Simulation summary

We ran r²SCAN with HSE06 band edges on Ho on Na's site in Na3AgO2 (space group Ibam) (site 4a at 0 0 0.25) (remark: further charges may be stable) and found that its unpaired electrons outside 4f shells (charge +2) is 0.00, its unpaired electrons outside 4f shells (charge +1) is 1 and its unpaired electrons outside 4f shells (charge 0) is 0.00. We ran r2SCAN on orthorhombic YAuZn$_{2}$ (space group Cmcm) and found that its electrons per atom (filled shells, Y 4d) is 2.5, its band centre from the Fermi level (filled shells, Y 4d) is -2.36 eV, its electrons per atom (filled shells, Au 5d) is 9.6, its band centre from the Fermi level (filled shells, Au 5d) is -5.11 eV, its electrons per atom (filled shells, Zn 3d) is 10 and its band centre from the Fermi level (filled shells, Zn 3d) is -7.41 eV.